Task: estimate the HSE result for Mg on C's site next to a vacancy of C in C (space group Fd-3m) (remark: Mg_C–v_C(-3) may not be converged; Mg_C–v_C(-4) may not be converged).
Answer: (3-/4-) level relative to the valence band maximum 5.06 eV and (3-/4-) level's depth below the conduction band minimum 0.24 eV

Task: estimate the HSE result for a hydrogen interstitial (H_i) in rhombohedral ordered Mg0.5Cd0.5O (space group R3m, No. 160).
Answer: (1+/0) level relative to the valence band maximum 2.11 eV and (1+/0) level's depth below the conduction band minimum 0.06 eV

Task: estimate the r²SCAN result for the vacancy–vacancy complex (V_La–V_O) in hexagonal La2O3 (space group P-3m1, No. 164) (remark: the host may rearrange around v_La–v_O(+2); a lower state of v_La–v_O(+2) may be missing; the host may rearrange around v_La–v_O(+1)).
Answer: (2+/1+) level relative to the valence band maximum 0.25 eV

Q: What does r2SCAN with HSE06 band edges give for a cobalt-on-magnesium substitution (Co_Mg) in orthorhombic Mg3WN4 (space group Pmn21, No. 31) (on the 4b lattice site at 0.25, 0.33, 0.5)?
A: The (1-/2-) level relative to the valence band maximum is 4.78 eV and the (1-/2-) level's depth below the conduction band minimum is 0.05 eV.

Q: What does r2SCAN+rVV10 with HSE06 band edges give for a potassium-on-barium substitution (K_Ba) in orthorhombic Ba2CaBi2 (space group Cmc21, No. 36) (4a site at (0, 0.04, 0))?
A: The (0/1-) level relative to the valence band maximum is 0.04 eV and the (0/1-) level's depth below the conduction band minimum is 1.32 eV.

Task: estimate the HSE result for a chromium-on-cadmium substitution (Cr_Cd) in tetragonal BeCdSi2P4 (space group I-4, No. 82).
Answer: (1+/0) level relative to the valence band maximum 0.46 eV, (1+/0) level's depth below the conduction band minimum 1.60 eV, (0/1-) level relative to the valence band maximum 1.41 eV and (0/1-) level's depth below the conduction band minimum 0.65 eV

Q: What does DD-RSH-CAM give for interstitial zirconium (Zr_i) in orthorhombic CaZrO3 (remark: further charges may be stable)?
A: The (4+/2+) level relative to the valence band maximum is 5.36 eV, the (4+/2+) level's depth below the conduction band minimum is 1.67 eV, the (2+/1+) level relative to the valence band maximum is 5.51 eV, the (2+/1+) level's depth below the conduction band minimum is 1.51 eV, the (1+/0) level relative to the valence band maximum is 6.27 eV and the (1+/0) level's depth below the conduction band minimum is 0.75 eV.

Q: What does r2SCAN+rVV10 with HSE06 band edges give for N on Se's site in Ra2SrSe3 (space group P-3m1) (site 1b at 0 0 0.5)?
A: The (0/1-) level relative to the valence band maximum is 1.86 eV and the (0/1-) level's depth below the conduction band minimum is 1.10 eV.

Q: What does HSE give for an indium-on-cadmium substitution (In_Cd) in triclinic Cd(CH4N2S)2(SCN)2·2H2O (space group P-1, No. 2)?
A: The (1+/0) level relative to the valence band maximum is 2.88 eV, the (1+/0) level's depth below the conduction band minimum is 1.85 eV, the (0/1-) level relative to the valence band maximum is 2.90 eV and the (0/1-) level's depth below the conduction band minimum is 1.84 eV.

Q: What does r²SCAN give for C on O's site next to Cl on O's site in monoclinic ZrO2 (space group P21/c) (remark: the host may rearrange around C_O–Cl_O(+7); C_O–Cl_O(+7) may not be converged; a level of C_O–Cl_O may be missing)?
A: The (7+/4+) level relative to the valence band maximum is 1.66 eV.

Q: What does r2SCAN with HSE06 band edges give for a missing germanium atom (V_Ge) in tetragonal Ca2Ge7O16 (space group P-4b2, No. 117) (Wyck. 2d, x/a = 0, y/b = 0.5, z/c = 0.5) (remark: further charges may be stable)?
A: The (2+/1+) level relative to the valence band maximum is 0.98 eV, the (2+/1+) level's depth below the conduction band minimum is 4.07 eV, the (1+/0) level relative to the valence band maximum is 1.59 eV, the (1+/0) level's depth below the conduction band minimum is 3.47 eV, the (0/2-) level relative to the valence band maximum is 3.06 eV and the (0/2-) level's depth below the conduction band minimum is 2.00 eV.

Q: What does r2SCAN with HSE06 band edges give for interstitial oxygen (O_i) in monoclinic BaGa2Si2O8 (space group C2/c, No. 15)?
A: The (2+/1+) level relative to the valence band maximum is 0.33 eV, the (2+/1+) level's depth below the conduction band minimum is 5.67 eV, the (1+/0) level relative to the valence band maximum is 1.39 eV, the (1+/0) level's depth below the conduction band minimum is 4.60 eV, the (0/1-) level relative to the valence band maximum is 3.00 eV and the (0/1-) level's depth below the conduction band minimum is 3.00 eV.

Q: What does DD-RSH-CAM give for Ag vacancy in AgAlSiSe4 (space group I-4) (remark: further charges may be stable)?
A: The (0/1-) level relative to the valence band maximum is 0.31 eV and the (0/1-) level's depth below the conduction band minimum is 3.15 eV.

Task: estimate the DD-RSH-CAM result for a carbon interstitial (C_i) in alpha-Si3N4.
Answer: (4+/2+) level relative to the valence band maximum 0.76 eV, (4+/2+) level's depth below the conduction band minimum 6.53 eV, (2+/1+) level relative to the valence band maximum 2.20 eV, (2+/1+) level's depth below the conduction band minimum 5.10 eV, (1+/0) level relative to the valence band maximum 2.59 eV and (1+/0) level's depth below the conduction band minimum 4.71 eV

Q: What does r2SCAN with HSE06 band edges give for a fluorine-on-oxygen substitution (F_O) in beta-TaON (remark: further charges may be stable)?
A: The (1+/0) level relative to the valence band maximum is 3.10 eV and the (1+/0) level's depth below the conduction band minimum is 0.02 eV.

Q: What does r2SCAN with HSE06 band edges give for a manganese-on-aluminum substitution (Mn_Al) in orthorhombic Al5As3S3 (space group Pmm2, No. 25) (Wyckoff site 2h, x = 0.5, y = 0.18, z = 0.5)?
A: The (1+/0) level relative to the valence band maximum is 0.03 eV, the (1+/0) level's depth below the conduction band minimum is 2.27 eV, the (0/1-) level relative to the valence band maximum is 0.79 eV and the (0/1-) level's depth below the conduction band minimum is 1.51 eV.

Task: estimate the r2SCAN with HSE06 band edges result for interstitial H in Ni2Sc2O7 (space group Fd-3m).
Answer: (1+/0) level relative to the valence band maximum 1.97 eV and (1+/0) level's depth below the conduction band minimum 0.03 eV

Q: What does DD-RSH-CAM give for a magnesium-on-neodymium substitution (Mg_Nd) in β-RbNdMo2O8 (remark: 4f levels left out)?
A: The (1+/0) level relative to the valence band maximum is 1.84 eV, the (1+/0) level's depth below the conduction band minimum is 5.31 eV, the (0/1-) level relative to the valence band maximum is 2.73 eV and the (0/1-) level's depth below the conduction band minimum is 4.42 eV.

Q: What does r2SCAN with HSE06 band edges give for selenium on the zinc site (Se_Zn) in ZnSe?
A: The (1-/2-) level relative to the valence band maximum is 1.91 eV and the (1-/2-) level's depth below the conduction band minimum is 0.51 eV.

Q: What does HSE give for a manganese-on-nickel substitution (Mn_Ni) in orthorhombic AgNiSbS3 (space group P212121, No. 19) (remark: further charges may be stable)?
A: The (1+/0) level relative to the valence band maximum is 1.19 eV and the (1+/0) level's depth below the conduction band minimum is 0.53 eV.

Q: What does DD-RSH-CAM give for a lithium-on-calcium substitution (Li_Ca) in monoclinic CaAl2SiO6 (space group Cc, No. 9) (remark: further charges may be stable)?
A: The (0/1-) level relative to the valence band maximum is 2.92 eV and the (0/1-) level's depth below the conduction band minimum is 5.79 eV.

Task: estimate the r2SCAN with HSE06 band edges result for a missing oxygen atom (V_O) in tetragonal Na2HgO2 (space group I4/mmm, No. 139) (remark: further charges may be stable).
Answer: (1+/0) level relative to the valence band maximum 1.13 eV and (1+/0) level's depth below the conduction band minimum 1.83 eV

Task: estimate the HSE result for interstitial Si in Mg2SiO4 (space group Cmc21) (remark: further charges may be stable).
Answer: (4+/2+) level relative to the valence band maximum 2.72 eV, (4+/2+) level's depth below the conduction band minimum 4.03 eV, (2+/0) level relative to the valence band maximum 4.77 eV and (2+/0) level's depth below the conduction band minimum 1.97 eV

Q: What does r2SCAN with HSE06 band edges give for a hydrogen interstitial (H_i) in orthorhombic Ag2SiO3 (space group P212121, No. 19)?
A: The (1+/0) level relative to the valence band maximum is 1.93 eV and the (1+/0) level's depth below the conduction band minimum is 0.09 eV.

Task: estimate the r2SCAN with HSE06 band edges result for a missing oxygen atom (V_O) in triclinic Ba10Bi7Sb3O30 (space group P-1, No. 2) (atomic position 2i: 0.37, 0.57, 0.12) (remark: further charges may be stable).
Answer: (2+/0) level relative to the valence band maximum 0.43 eV, (2+/0) level's depth below the conduction band minimum 1.02 eV, (0/2-) level relative to the valence band maximum 1.12 eV and (0/2-) level's depth below the conduction band minimum 0.33 eV

Task: estimate the r2SCAN with HSE06 band edges result for a carbon-on-arsenic substitution (C_As) in chalcopyrite CdSiAs2.
Answer: (0/1-) level relative to the valence band maximum 0.02 eV and (0/1-) level's depth below the conduction band minimum 1.41 eV

Task: estimate the HSE result for a missing calcium atom (V_Ca) in tetragonal CaB2C2 (space group I4/mcm, No. 140).
Answer: (0/1-) level relative to the valence band maximum 0.02 eV, (0/1-) level's depth below the conduction band minimum 0.97 eV, (1-/2-) level relative to the valence band maximum 0.08 eV and (1-/2-) level's depth below the conduction band minimum 0.91 eV

Q: What does HSE give for a missing oxygen atom (V_O) in monoclinic Rb2Na3ReO6 (space group C2/m, No. 12) (atomic position 4i: 0.3, 0, 0.67) (remark: further charges may be stable)?
A: The (2+/1+) level relative to the valence band maximum is 2.03 eV and the (2+/1+) level's depth below the conduction band minimum is 1.51 eV.

Task: estimate the HSE result for a lanthanum-on-barium substitution (La_Ba) in monoclinic Ba2BiSbO6 (space group C2/m, No. 12).
Answer: (1+/1-) level relative to the valence band maximum 2.54 eV and (1+/1-) level's depth below the conduction band minimum 0.27 eV

Task: estimate the r²SCAN result for the aluminum–indium complex (Al_Hf–In_Hf) in m-HfO2 (remark: the host may rearrange around Al_Hf–In_Hf(+1); a lower state of Al_Hf–In_Hf(+1) may be missing; the host may rearrange around Al_Hf–In_Hf(0)).
Answer: (1+/0) level relative to the valence band maximum -0.42 eV

Q: What does HSE give for a nitrogen-on-tellurium substitution (N_Te) in monoclinic Ga2TeS2 (space group Cc, No. 9) (remark: further charges may be stable)?
A: The (0/1-) level relative to the valence band maximum is 0.08 eV and the (0/1-) level's depth below the conduction band minimum is 2.44 eV.

Task: estimate the r2SCAN with HSE06 band edges result for interstitial nitrogen (N_i) in rhombohedral Ba2NH (space group R-3m, No. 166) (remark: further charges may be stable).
Answer: (3+/2+) level relative to the valence band maximum 0.28 eV, (3+/2+) level's depth below the conduction band minimum 1.71 eV, (2+/1+) level relative to the valence band maximum 0.47 eV and (2+/1+) level's depth below the conduction band minimum 1.51 eV